Calculated properties

stannite copper zinc silicon sulfide by DFT (r2SCAN) => unit-cell volume (Z = 2) 286.2 Å³
rhombohedral GST124 (GeSb2Te4) in R3m by rVV10 => unit-cell volume (hexagonal axes, 21 atoms) 699.3 Å³
CsKWBr6 in F-43m by DFT-PBEsol => unit-cell volume 1123 Å³, number of formula units Z 4, volume per atom 31.21 Å³
tetragonal SrNi2Sb2 in I4/mmm by r2SCAN+rVV10 => unit-cell volume 209.5 Å³, number of atoms in the cell 10, volume per atom 20.95 Å³
Co3AlSi5 in Imm2 by DFT (r2SCAN) => unit-cell volume (Z = 2) 231.5 Å³
Sn2Cd2Se3Te in C2/m by DFT (r2SCAN) => unit-cell volume 422.2 Å³, number of atoms in the cell 16
monoclinic AgAuNi4Sn4 in Pm by DFT (LDA) => unit-cell volume 161.4 Å³, number of atoms in the cell 10
monoclinic (ClO2)SbF6 in P2/c by r2SCAN+rVV10 => unit-cell volume (Z = 2) 278.4 Å³
rhombohedral La2GaTe in R-3m by MACE-MPA-0 (machine-learned potential) => unit-cell volume (hexagonal axes, 12 atoms) 393.7 Å³
rhombohedral lead titanate (PbTiO3) in R3m by DFT-PBEsol => unit-cell volume (hexagonal axes, 15 atoms) 184.7 Å³, volume per atom 12.31 Å³
tetragonal RhNiCuAl3 in P4mm by DFT (r2SCAN) => unit-cell volume (Z = 1) 75.81 Å³
orthorhombic manganese telluride (MnTe) in Cmc2_1 by MACE-MPA-0 (machine-learned potential) (remark: doubtful) => unit-cell volume 266.6 Å³, number of formula units Z 4
NiAs-type chromium antimonide in P6_3/mmc by DFT (LDA) => unit-cell volume 73.89 Å³, number of formula units Z 2
orthorhombic PtAu3 in Pmm2 by DFT (LDA) => unit-cell volume 64.77 Å³, number of formula units Z 1, volume per atom 16.19 Å³
rhombohedral LiZrTiTaC2S2 in R3m by DFT (r2SCAN) => unit-cell volume (hexagonal axes, 24 atoms) 325.9 Å³, volume per atom 13.58 Å³
Co2SiO4 in Fd-3m by DFT-PBEsol => unit-cell volume 523.0 Å³, number of atoms in the cell 56
YCoAl5 in P4/mmm by DFT (r2SCAN) => unit-cell volume 119.4 Å³, number of atoms in the cell 7
monoclinic TlAg7Cd16Ga8S32 in Cm by r2SCANh => unit-cell volume (128 atoms) 3036 Å³
tetragonal Mg2PtPd in P4/mmm by HSE12s => unit-cell volume (4 atoms) 62.20 Å³
monoclinic TaPd3Au in C2/m by DFT (r2SCAN) => unit-cell volume 320.4 Å³, number of formula units Z 4
tetragonal TiCrSi in P4/nmm by DFT (r2SCAN) => unit-cell volume (6 atoms) 86.46 Å³
V2CGe MAX phase by DFT (r2SCAN) => unit-cell volume 93.88 Å³, number of formula units Z 2
triclinic Sn2Pb3GeTe6 in P1 by DFT-PBEsol => unit-cell volume (12 atoms) 377.6 Å³
tetragonal LuBiV2O8 in I-4 by DFT-PBEsol => unit-cell volume (24 atoms) 285.1 Å³, volume per atom 11.88 Å³
rhombohedral In2TeS in R-3m by DFT-PBE => unit-cell volume (hexagonal axes) 328.6 Å³, number of formula units Z 3
cubic silver tetracyanoborate (AgBC4N4) in P-43m by SCAN+rVV10 => unit-cell volume 184.5 Å³, number of atoms in the cell 10
tetragonal Ni3Ag3Sn2 in P-4m2 by DFT-PBE => unit-cell volume 127.7 Å³, number of atoms in the cell 8
cubic TiWTaAl in F-43m by EAM (force field) => unit-cell volume 282.1 Å³, number of formula units Z 4
calcite calcium carbonate in R-3c by vdW-DF-C09 => unit-cell volume (hexagonal axes) 362.9 Å³, number of atoms in the cell 30
rhombohedral TiSi4C5 in R3m by DFT (LDA) => unit-cell volume (hexagonal axes) 319.6 Å³, number of formula units Z 3, volume per atom 10.65 Å³
ThHf2Sb in Cmcm by DFT (r2SCAN) => unit-cell volume (Z = 4) 414.2 Å³, volume per atom 25.89 Å³
cubic GeHfO3 in Pm-3m by DFT-PBEsol => unit-cell volume (5 atoms) 66.60 Å³